DFT results

formula  symmetry  theory  result
CoMn5  Cmmm, no. 65  MEAM (force field)  unit cell volume 145.3 Å³; number of formula units Z 2
C4Ta3V  Pm-3m, no. 221  PET-OMat-S (machine-learned potential)  unit-cell volume 86.40 Å³; number of formula units Z 1
TlLa2CuW4O16  P1  HSE06  volume of the unit cell 348.0 Å³; number of atoms in the cell 24
AlAsIn2N2  P3m1, no. 156  PET-OMat-S (machine-learned potential)  unit-cell volume 107.0 Å³; number of formula units Z 1